[r2SCAN+rVV10 with HSE06 band edges] Cu2WS4/WTe2 van der Waals heterostructure (remark: this method failed a lab check: barrier for holes): hole barrier from the lower sheet into the upper = 1.551 eV
[r2SCAN+rVV10 with HSE06 band edges] YOBr/PtTe2 van der Waals heterostructure (remark: this method failed a lab check: barrier for holes): hole barrier from the lower sheet into the upper = 3.52 eV
[r2SCAN+rVV10 with HSE06 band edges] MgCl2/MoSTe van der Waals heterostructure (remark: this method failed a lab check: barrier for holes): hole barrier from the lower sheet into the upper = 4.54 eV
[r2SCAN+rVV10 with HSE06 band edges] SnS/PtTe2 van der Waals heterostructure (remark: this method failed a lab check: barrier for holes): hole barrier from the lower sheet into the upper = 0.670 eV
[r2SCAN+rVV10 with HSE06 band edges] WSTe/WSeS van der Waals heterostructure (remark: this method failed a lab check: barrier for holes): hole barrier from the lower sheet into the upper = -1.220 eV
[r2SCAN+rVV10 with HSE06 band edges] PtSeS/W0.75Mo0.25Te2 van der Waals heterostructure (remark: this method failed a lab check: barrier for holes): hole barrier from the lower sheet into the upper = 1.73 eV